| formula | symmetry | method | result |
|---|---|---|---|
| CuPtW$_2$Nb$_4$ | R$\bar{3}$m | SevenNet-0 (machine-learned potential) | cell volume V (hexagonal axes, 24 atoms) 400.0 Å³ |
| Mo$_8$Cu | I4/mmm | r²SCAN | cell volume V (18 atoms) 275.2 Å³ |
| Li$_5$AtCl$_4$ | P3m1 | r²SCAN | cell volume V 467.6 Å³; number of atoms in the cell 20; volume per atom 23.38 Å³ |
| In$_8$As$_7$Sb | P$\bar{4}$m2 | PET-OMat-S+D3(BJ) (machine-learned potential) | cell volume V 469.8 Å³; number of formula units Z 1 |
| La10Sn4O3 | I4/mmm | r²SCAN | cell volume V 934.3 Å³; number of atoms in the cell 34 |
| V5WSi2 | P-4m2 | r²SCAN | cell volume V (8 atoms) 105.0 Å³ |
| calcium manganite (CaMnO$_3$) | R$\bar{3}$ | PET-OMat-S (machine-learned potential) | cell volume V (hexagonal axes) 360.4 Å³; number of formula units Z 6 |
| TaV | Pm-3m | GGA-PBEsol | cell volume V (Z = 1) 30.73 Å³ |